DFT results

HSE06 gives LaAuSn (space group P6_3/mmc, no. 194) a theoretical VBM–CBM gap of 0.00 eV.
r²SCAN+U+rVV10 predicts that AgCrF6 (space group P-1) has a Cr–F nearest-neighbor distance of 1.78 angstrom and an Ag–F nearest-neighbor distance of 2.09 angstrom.
r²SCAN+rVV10 gives C8H11NO2S (space group P-1, no. 2) an electron effective mass of 3.70 m_0.
r2SCAN predicts that Rb2Pd3S4 (space group Fddd, no. 70) has a high-frequency dielectric constant ε_∞ of 5.95, an ε_0 − ε_∞ of 3.58, a refraction index of 2.44, a Δn of 0.517, a normal-incidence reflectance below the band gap of 0.175 and an electronic part of the polarisability (α_el) of 33.4 Å³ per formula unit.
r2SCAN predicts that Zr2O2Te(102) (space group I4/mmm, no. 139) has a specific surface energy of 1.01 J m⁻².
r2SCAN predicts that CuNbO3 (space group R-3, no. 148) (remark: doubtful) has a m_h* (harmonic average over directions) of 4.713 m_0.
r²SCAN with HSE06 band edges gives a native oxygen interstitial in ordered Mg0.125Zn0.875O (space group Cm, no. 8) (in the growth that favours it most) (remark: further charges may be stable) an energy of formation for net charge +1 with the electron chemical potential at the VBM of 2.14 eV, an energy of formation for net charge 0 with the electron chemical potential at the VBM of 2.94 eV, an energy of formation for net charge -1 with the electron chemical potential at the VBM of 5.53 eV and an energy of formation for net charge -2 with the electron chemical potential at the VBM of 8.08 eV.
r2SCAN predicts that CuAlSi2As4(110) (space group P-42c, no. 112) (remark: may be polar) has a specific surface energy of 0.81 J m⁻².
r2SCAN gives YZn3Ga2 (space group C2/m, no. 12) an unscreened Drude plasma energy of 4.20 eV, a minimum Drude plasma frequency over polarization directions of 3.76 eV, a lowest plasmon energy ħω_pl of 13.57 eV, a fraction of incident sunlight absorbed by an opaque specimen of 40 %, a daylight transmission at 10 nm thickness of 16 % and a hyperbolic bandwidth of 0.00 eV.
r2SCAN gives YScNi2B2C2 (space group P4mm, no. 99) a B–C nearest-neighbor distance of 1.48 angstrom, a Ni–B nearest-neighbor distance of 2.05 angstrom, a Sc–C nearest-neighbor distance of 2.27 angstrom and an Y–C nearest-neighbor distance of 2.38 angstrom.
r2SCAN predicts that TaV2Al (space group Fm-3m, no. 225) has an E_form of -0.32 eV/atom.
r²SCAN+rVV10 predicts that YBiTe3 (space group P2_1/m, no. 11) has a phonon free energy F_ph(50 K) of 16 meV/atom, a phonon free energy F_ph(100 K) of 8 meV/atom, a phonon free energy F_ph(200 K) of -24 meV/atom, a phonon free energy F_ph(298 K) of -68 meV/atom, a phonon free energy F_ph(600 K) of -246 meV/atom and a phonon free energy F_ph(1000 K) of -542 meV/atom.
r²SCAN shifted to the HSE06 gap predicts that Zn7O2(AsO6)(AsO4) (space group Imma, no. 74) has a long-wavelength index of refraction of 1.92, a high-frequency dielectric constant ε_∞ of 3.68, a n at 589 nm of 1.95, a birefringence Δn at long wavelengths of 0.019, a Δn at 589 nm of 0.018 and a direct absorption edge (α = 1 μm⁻¹) of 4.06 eV.
r2SCAN predicts that Ti5Sb (space group Cmmm) has a compression modulus of 110 GPa.
HSE06 predicts that a disordered solid solution of Ba(YxLa1−x)2PdO5 (x = 0.75) (space group P4/mbm, no. 127) has a bandgap calculated with spin–orbit coupling (SOC) of 3.95 eV, a theoretical direct gap E_g^dir of 4.19 eV and a theoretical bowing parameter b of the energy gap of 0.19 eV.
r²SCAN+rVV10 gives C2H3CdCl2N3S (space group P2_1/c, no. 14) an occupation n_1s per H atom of 0.5, a centroid of the occupied H 1s PDOS (E_VBM = 0) of -7.44 eV, an occupation n_3p per S atom of 3.7, a centroid of the occupied S 3p PDOS (E_VBM = 0) of -3.60 eV, an occupation n_3p per Cl atom of 5.7 and a centroid of the occupied Cl 3p PDOS (E_VBM = 0) of -1.64 eV.
r2SCAN predicts that Y3Ni2PdIn3 (space group P-62m, no. 189) has an optical absorption per unit volume of a small spherical particle in water between 400 and 700 nm of 16 μm²/μm³ and an optical absorption per unit volume of a small spherical particle in water between 700 and 1350 nm of 6.8 μm²/μm³.
PBEsol predicts that a (100)-cut slab of CaBi2F8 (about 8 Å thick (on the ordered crystal's own axes), with H for the outermost F) has an electron affinity (EA) of 2.95 eV.
r²SCAN+SOC predicts that electrons as charge carriers in vacancy-ordered layered perovskite Cs3Bi2Br9 has a maximum S²σ/τ at 300 K of 3.5 ×10¹⁰ W/(m K² s), a maximum S²σ/τ at 600 K of 9.1 ×10¹⁰ W/(m K² s) and a maximum S²σ/τ at 900 K of 13 ×10¹⁰ W/(m K² s).
r²SCAN+U gives Cs2KMnF6 (space group I4/mmm, no. 139) a magnitude of e²qQ/h at the K site of 1.86 MHz, a maximum potassium nuclear quadrupole resonance (NQR) frequency of 0.932 MHz, a principal component of the electric field gradient at the manganese site of -8.90 ×10²¹ V/m², a η_Q(Mn) of 0.00, a magnitude of e²qQ/h at the Mn site of 71.0 MHz and a maximum manganese nuclear quadrupole resonance (NQR) frequency of 21.3 MHz.
r²SCAN+U shifted to the HSE06 gap gives Sr2CoSbO6 (space group P2_1/c, no. 14) a direct absorption edge (α = 1 μm⁻¹) of 3.03 eV, a theoretical absorption threshold measured from the band-gap energy of 0.21 eV, a direct absorption edge (α = 10 μm⁻¹) of 3.29 eV, a coefficient of direct absorption for 589 nm light of 0.00 per μm and a maximum theoretical PV efficiency for a 0.5-micrometer-thick absorber (direct absorption only) of 4.3 %.
r2SCAN predicts that Ga7S10 (space group R32, no. 155) has a ratio of bulk to shear moduli (K/G) of 1.21, a longitudinal acoustic velocity of 4.04 km s⁻¹, a transverse elastic wave velocity v_t of 2.54 km s⁻¹, a mean sound velocity v_m of 2.79 km s⁻¹, a Θ_D of 294 K and a minimum phonon thermal conductivity of 0.63 W/(m K).
r2SCAN gives RbSr4(BO3)3 (space group Ama2, no. 40) a square root of the a-axis mean-square displacement of Rb at 298 K of 0.101 angstrom, an rms vibrational amplitude of Rb in the b direction at 298 K of 0.110 angstrom, an rms thermal displacement of Rb atoms parallel to c at 298 K of 0.125 angstrom, a square root of the a-axis mean-square displacement of Sr at 298 K of 0.088 angstrom, an rms vibrational amplitude of Sr in the b direction at 298 K of 0.083 angstrom and an rms thermal displacement of Sr atoms parallel to c at 298 K of 0.074 angstrom.
r2SCAN predicts that CeCoGeH (space group P4/nmm) (-2.4% biaxial strain in the (110) plane, other dimensions held) has a mean nearest-neighbour (NN) spacing of 2.333 angstrom, a distance from cobalt to the closest atom in its first coordination shell of 2.332 angstrom and a distance from cobalt to the furthest atom in its first coordination sphere of 2.332 angstrom.
r²SCAN+rVV10 gives CsCaCuBr4 (space group P2_1/m, no. 11) a hole effective mass along the b axis of 1.2 m_0 and a hole effective mass at 3° from the a axis of 9.7 m_0.
r²SCAN with HSE06 band edges gives a calcium antisite on the copper site in CaCuSb (space group P6_3/mmc, no. 194) (in the growth that favours it most) an energy of formation for net charge +1 with the electron chemical potential at the VBM of 2.51 eV and an energy of formation for net charge 0 with the electron chemical potential at the VBM of 2.79 eV.
PBEsol gives ordered Sc2Rh4ZnIn0.5Ga0.5 (space group I4/mmm, no. 139) a volume of 15.0 Å³/atom.
r²SCAN+rVV10 predicts that Rb2ZrAs2S6 (space group P-3, no. 147) has a m_e* (∥ ab) of 2.2 m_0 and a conduction-band effective mass along c of 2.4 m_0.
r2SCAN predicts that Rh2AuZn3 (space group Cmmm, no. 65) has a Fermi-level density of states g(E_F) in the presence of SOC of 0.17 per eV per atom.
r²SCAN+rVV10 gives Pb3Hf2S7 (space group Cmc2_1, no. 36) a ρ_calc of 6.82 g/cc, an energy above the lowest-energy combination of other phases of 52 meV/atom and an atomisation energy per atom of 4.89 eV/atom.
HSE06 gives lead replacing tin (site 2 of 2) in MgSn4Te5 (space group C2/m, no. 12) (1 in 12) a theoretical ε(lowest unoccupied) − ε(highest occupied) of 0.196 eV.
PBEsol predicts that a neutral H interstitial in BaPbOsO6 (space group P312) (27-atom cell) has a largest host-atom relaxation distance of 0.372 angstrom.